Computed values

LDA run on Fe2PtNi [Cmmm] finished: cell volume = 94.56 Å³, number of formula units Z = 2